Computed values

| formula | space group | system | method | remark | result | experimental value |
|---|---|---|---|---|---|---|
| interface between TiN(001) and HfN(001) | - | - | r2SCAN+rVV10 | - | work of separation (WoS) 1.61 J m⁻²; work of adhesion (capped at twice the metal surface energy) 1.61 J m⁻²; wetting angle θ 95.7 deg; equilibrium interface separation d_eq 2.49 Å | - |
| GaLa6Te5 | C2/m | - | r2SCAN+rVV10 | - | bulk resistivity times mean free path along the axis where the product is largest 26.1 ×10⁻¹⁶ Ω m² | - |
| LaB4 | P4/mbm | - | revTPSS | - | a 7.280 Å; cell parameter along the c axis 4.158 Å | a = 7.325, c = 4.181 Å (UB4 type, single crystal, 293 K, X-ray diffraction) |
| ZnTiB2O6 | P21/c | temp. 300 K | r²SCAN | - | phonon thermal conductivity in the a direction inside one 100 nm grain 2.9 W/m·K; b-axis κ_ph within one 100 nm crystallite 2.6 W/m·K; c-axis lattice thermal conductivity of a single 100 nm grain 3.0 W/m·K | - |
| SnPb3Te4 | Pm-3m | conduction electrons | r2SCAN + spin-orbit coupling | The undoped crystal's own electrons and holes change the coefficient by 10 μV/K or more up to 10¹⁹ per cm³ at 300 K, up to 10¹⁹ at 600 K and up to 10²⁰ at 900 K, and the second set's often at heavier doping and lower temperature too. Those values hang on the overlap, and on giving electrons and holes the same relaxation time. r2SCAN can close a real gap. HSE06 gives these bands no gap | maximum PF/τ at 300 K 6.6 ×10¹⁰ W/(m K² s); maximum PF/τ at 600 K 27 ×10¹⁰ W/(m K² s); maximum PF/τ at 900 K 60 ×10¹⁰ W/(m K² s) | - |
| TmTbS2Br2 | Pmm2 | - | r2SCAN+rVV10 | 4f levels left out | ΔE_hull 11 meV atom⁻¹; calculated density 5.34 g/cm³ | - |
| Al3NP2 | P3m1 | -1% isotropic strain within the (0001) plane | GGA-PBEsol | - | ΔE vs. the undeformed cell 2.126 meV atom⁻¹; average in-plane normal stress (+ tensile, − compressive) -2.011 GPa | - |
| GaBF4 | Pnma | - | r²SCAN | - | E_f -2.6 eV per atom | - |